r2SCAN run on NdAl3(BO3)4 in C2/c finished: rms atomic displacement of neodymium per Cartesian direction at 298 K = 0.070 angstrom, rms atomic displacement of aluminum per Cartesian direction at 298 K = 0.059 angstrom, rms atomic displacement of boron per Cartesian direction at 298 K = 0.063 angstrom, rms atomic displacement of oxygen per Cartesian direction at 298 K = 0.072 angstrom
PBEsol run on rhenium aluminum germanide ReAlGe in P4/nmm finished: lowest optical phonon frequency at Γ (imaginary shown as negative) = 124.5 1/cm